Calculated properties

Q: What does DFT-r2SCAN give for Sr15SiO16 in No. 160?
A: The unit cell volume (hexagonal axes) is 1646 Å³ and the number of atoms in the cell is 96.

Task: estimate the DFT-r2SCAN result for LaZnAl2Si in No. 107.
Answer: cell volume V 193.9 Å³, number of formula units Z 2 and volume per atom 19.39 Å³

Q: What does MACE-MPA-0+D3(BJ) (machine-learned potential) give for Ca4Bi2O in I4/mmm?
A: The volume of the unit cell is 365.8 Å³, the number of atoms in the cell is 14 and the volume per atom is 26.13 Å³.

Q: What does MS2 give for Na2TeF6 in No. 149?
A: The unit cell volume (9 atoms) is 133.6 Å³.

Task: estimate the DFT-r2SCAN result for BiNbO4 in No. 9.
Answer: conventional cell volume (24 atoms) 436.6 Å³

Task: estimate the PET-OMAD-S (machine-learned potential) result for Li3Cd in No. 225.
Answer: cell volume V (16 atoms) 283.1 Å³ and volume per atom 17.70 Å³

Task: estimate the DFT (LDA) result for NiZnSi in No. 47.
Answer: unit cell volume 40.02 Å³, number of atoms in the cell 3 and volume per atom 13.34 Å³

Task: estimate the DFT-r2SCAN result for HgZn4S3Te2 in No. 160.
Answer: unit-cell volume (hexagonal axes) 731.5 Å³, number of formula units Z 3 and volume per atom 24.38 Å³

Q: What does DFT-r2SCAN give for Sn3W2O9 in No. 2?
A: The cell volume V is 555.0 Å³, the number of atoms in the cell is 28 and the volume per atom is 19.82 Å³.

Task: estimate the DFT-r2SCAN result for YMnCo in No. 109.
Answer: unit cell volume (12 atoms) 221.3 Å³ and volume per atom 18.44 Å³

Task: estimate the DFT-r2SCAN result for La2LuAlO6 in R-3.
Answer: unit cell volume (hexagonal axes, 30 atoms) 382.2 Å³

Task: estimate the DFT-PBE result for Tl3PBr6 in Fm-3m.
Answer: volume of the conventional unit cell 1440 Å³ and number of atoms in the cell 40

Task: estimate the DFT-r2SCAN result for YZr3N4 in No. 221.
Answer: unit cell volume (Z = 1) 100.7 Å³

Q: What does DFT (LDA) give for B5N4P in No. 82?
A: The unit cell volume is 135.7 Å³, the number of formula units Z is 2 and the volume per atom is 6.783 Å³.

Q: What does DFT-r2SCAN give for KZrPO5 in C2/c?
A: The volume of the unit cell is 439.4 Å³ and the number of formula units Z is 4.

Q: What does DFT-HSE06 give for InB4N3P2 in No. 8?
A: The unit-cell volume (20 atoms) is 196.5 Å³ and the volume per atom is 9.825 Å³.